First-principles data

With r2SCAN+rVV10, we obtain for C15 TaCr$_2$ an ω$_p$,a of 4.18 eV, a b-axis plasma energy ħω_p of 4.18 eV, an intraband plasma frequency for c-axis polarisation of 4.18 eV and a maximum plasma frequency over all directions of 4.18 eV.

With PBEsol+DMFT, we obtain for ordered TiW$_{0.5}$Mo$_{0.5}$Se$_4$ [Cm] a largest persistent d-electron local moment in the paramagnet of 0.301 μB, a max. d-shell μ$_{inst}$ of 1.792 μB and a quasiparticle mass enhancement 1/Z of 1.119.